Calculated properties

BLYP predicts that AlPSZn [R3m] has a volume of the unit cell (hexagonal axes, 12 atoms) of 261.5 Å³.
GGA-PBEsol predicts that Ba2GaSi [Amm2] (remark: doubtful: two programs disagree under PBEsol) has a volume of the unit cell (Z = 2) of 254.7 Å³.
PBE+U predicts that Fe5CdO8 [I-4m2] has a volume of the unit cell (Z = 2) of 331.2 Å³.
GGA-PBE gives Zr4Mo2BN [P-3m1] a volume of the unit cell of 131.7 Å³ and a number of atoms in the cell of 8.
GGA-PBEsol predicts that ScTaAl2As2 [F222] has a volume of the unit cell of 400.2 Å³ and a number of atoms in the cell of 24.
SevenNet-0 (machine-learned potential) predicts that magnesium titanate [C2/m] has a volume of the unit cell of 238.7 Å³ and a number of formula units Z of 4.
MACE-MPA-0 (machine-learned potential) predicts that BaSrPb2O6 [Fm-3m] has a volume of the unit cell of 644.7 Å³, a number of formula units Z of 4 and a volume per atom of 16.12 Å³.
r2SCAN meta-GGA gives In2Mo5O10 [P-1] a volume of the unit cell of 486.9 Å³ and a number of atoms in the cell of 34.
GGA-PBEsol predicts that Sr3CaSe4 [Pm-3m] has a volume of the unit cell (8 atoms) of 230.6 Å³.
HSE06 hybrid DFT gives Ba2InLi6 [P-3m1] a volume of the unit cell of 263.5 Å³, a number of formula units Z of 1 and a volume per atom of 29.28 Å³.
r2SCAN meta-GGA predicts that CoFeTe4Tl2 [I-42m] has a volume of the unit cell of 483.5 Å³ and a number of atoms in the cell of 16.
GGA-PBE predicts that potassium perchlorate [F-43m] has a volume of the unit cell of 450.5 Å³ and a number of atoms in the cell of 24.